With r²SCAN, we obtain for Nb₇Ba₈O₂₄ in #164 a cell volume V (39 atoms) of 551.9 Å³.

With GGA-PBE, we obtain for Cs₂NiC₂O₆ in #12 a volume of the conventional unit cell of 432.5 Å³ and a number of formula units Z of 2.

With r²SCAN, we obtain for TaPtSi in Pnma a cell volume V of 181.0 Å³, a number of atoms in the cell of 12 and a volume per atom of 15.08 Å³.

With r2SCAN+D3(BJ), we obtain for SnSi₄C₅ in #156 a conventional cell volume of 113.3 Å³, a number of formula units Z of 1 and a volume per atom of 11.33 Å³.

Calculations on Al₄NP₂As in #38 with GGA-PBEsol yield a conventional cell volume (Z = 2) of 288.3 Å³.

With MACE-MPA-0 (machine-learned potential), we obtain for Nb₂TaSr₄LiO₁₂ in #139 a unit cell volume of 540.0 Å³, a number of atoms in the cell of 40 and a volume per atom of 13.50 Å³.

Calculations on CSi₅ in #156 with GGA-PBEsol yield a cell volume of 99.78 Å³, a number of atoms in the cell of 6 and a volume per atom of 16.63 Å³.

With GGA-PBEsol, we obtain for BeAu in #198 a unit-cell volume (Z = 4) of 102.4 Å³ and a volume per atom of 12.80 Å³.

Calculations on rock-salt CaS in Fm-3m with AM05 yield a cell volume V of 180.7 Å³ and a number of formula units Z of 4.

With MACE-MPA-0 (machine-learned potential), we obtain for ZrVSi2 in Pmmm a unit-cell volume of 61.79 Å³, a number of atoms in the cell of 4 and a volume per atom of 15.45 Å³.

With HSE, we obtain for tin dioxide in #8 a unit-cell volume of 238.9 Å³ and a number of atoms in the cell of 18.

Calculations on CuRu₂ in #194 with GGA-PBEsol yield a conventional cell volume (6 atoms) of 77.92 Å³.